First-principles data

LiTiO2 (P-4m2) by r²SCAN, harmonic → max. phonon freq. (r2SCAN) 672 cm^-1, lowest cell-doubling phonon frequency (r2SCAN, negative if imaginary) 97 cm^-1, upper bound over lower bound of the lowest forbidden phonon frequency range (DFT-r2SCAN, 1 if there is none) 1, volumetric heat capacity at 298 K in the harmonic approximation (r2SCAN) 3.53 MJ/(m³·K)
hexagonal Ba-Sn compound BaSn₃ (P6₃/mmc, hexagonal) by r²SCAN, harmonic → max. phonon freq. (r2SCAN) 142 cm^-1, lowest cell-doubling phonon frequency (r2SCAN, negative if imaginary) 25 cm^-1, upper bound over lower bound of the lowest forbidden phonon frequency range (DFT-r2SCAN, 1 if there is none) 1, RMS displacement of Sn along one axis at 0 K (r2SCAN) 0.0445 Å, r2SCAN Sn-projected mean phonon frequency ⟨ω⟩ 85 cm^-1, ⟨F⟩_Sn (r²SCAN) 56 N/m
hexagonal Zn₄InGaO₇ (zinc indium gallium oxide) (P6₃/mmc, hexagonal) by r²SCAN, harmonic → max. phonon freq. (r2SCAN) 679 cm^-1, lowest cell-doubling phonon frequency (r2SCAN, negative if imaginary) 14 cm^-1, upper bound over lower bound of the lowest forbidden phonon frequency range (DFT-r2SCAN, 1 if there is none) 1, RMS displacement of In along one axis at 0 K (r2SCAN) 0.033 Å, r2SCAN In-projected mean phonon frequency ⟨ω⟩ 176 cm^-1, ⟨F⟩_In (r²SCAN) 271 N/m